First-principles data

orthorhombic La$_{3}$IrZn (No. 69) was studied in DFT-r2SCAN, where its electronic density of states N(E$_{F}$) with SO coupling equals 0.82 per eV per atom and its cohesive energy per atom with spin-orbit coupling (SOC) equals 4.36 eV per atom.

Within DFT-r2SCAN, Pt3Bi2Se2 (I213) is found to have an electronic density of states N(E$_{F}$) with SO coupling of 0.24 per eV per atom.

Within DFT-r2SCAN, tetragonal La$_{2}$Ir$_{2}$In (No. 127) is found to have an electronic density of states N(E$_{F}$) with SO coupling of 0.45 per eV per atom.

CaIr2O6 (Pnma) was studied in DFT-r2SCAN, where its electronic density of states N(E$_{F}$) with SO coupling equals 0.50 per eV per atom and its cohesive energy per atom with spin-orbit coupling (SOC) equals 4.99 eV per atom.

tetragonal Ba$_{2}$Au$_{2}$Al$_{6}$Ge$_{3}$ (No. 107) was studied in DFT-r2SCAN, where its electronic density of states N(E$_{F}$) with SO coupling equals 0.24 per eV per atom.

monoclinic NiRh$_{4}$Ir (No. 15) was studied in DFT-r2SCAN, where its electronic density of states N(E$_{F}$) with SO coupling equals 1.25 per eV per atom and its cohesive energy per atom with spin-orbit coupling (SOC) equals 5.31 eV per atom.

Within DFT-r2SCAN, AuIn2Ga (R3m) is found to have an electronic density of states N(E$_{F}$) with SO coupling of 0.34 per eV per atom.

Within r2SCAN+rVV10, tetragonal Ba$_{2}$Ag$_{3}$BiSb$_{4}$ (No. 115) is found to have an electronic density of states N(E$_{F}$) with SO coupling of 0.21 per eV per atom.

tetragonal Mg$_{3}$TiIr$_{4}$ (No. 123) was studied in DFT-r2SCAN, where its electronic density of states N(E$_{F}$) with SO coupling equals 0.35 per eV per atom and its cohesive energy per atom with spin-orbit coupling (SOC) equals 5.01 eV per atom.

monoclinic In$_{5}$Ga$_{2}$Sn$_{2}$ (No. 12) was studied in DFT-r2SCAN, where its electronic density of states N(E$_{F}$) with SO coupling equals 0.33 per eV per atom.

Within DFT-r2SCAN, tetragonal YIrAs (No. 109) is found to have an electronic density of states N(E$_{F}$) with SO coupling of 0.44 per eV per atom.

Within DFT-r2SCAN, tetragonal CaCoIrSi$_{2}$ (No. 119) is found to have an electronic density of states N(E$_{F}$) with SO coupling of 0.30 per eV per atom and a cohesive energy per atom with spin-orbit coupling (SOC) of 5.26 eV per atom.

Within DFT-r2SCAN, orthorhombic Zr$_{3}$CSb (No. 63) is found to have an electronic density of states N(E$_{F}$) with SO coupling of 0.45 per eV per atom.

Within DFT-r2SCAN, L1₁-ordered PtCu is found to have an electronic density of states N(E$_{F}$) with SO coupling of 0.39 per eV per atom and a cohesive energy per atom with spin-orbit coupling (SOC) of 4.70 eV per atom.

Within DFT-r2SCAN, Ca2RhSnGe (C2/m) is found to have an electronic density of states N(E$_{F}$) with SO coupling of 0.38 per eV per atom.

tetragonal La$_{2}$Pd$_{4}$AuP$_{3}$ (No. 115) was studied in DFT-r2SCAN, where its electronic density of states N(E$_{F}$) with SO coupling equals 0.48 per eV per atom.